Formula	Space group	Functional	Density of states effective mass for electrons [m_0]	300 K effective density of conduction-band states N_C [cm⁻³]	Energy separation between the two lowest conduction bands [eV]	Valence-band hole effective mass [m_0]	Hole density-of-states effective mass [m_0]	300 K effective density of valence-band states N_V [cm⁻³]
K2(H6TeO6)(SeO4)	C2/c	r²SCAN	0.69	1.4e+19	0.42	20	16	1.7e+21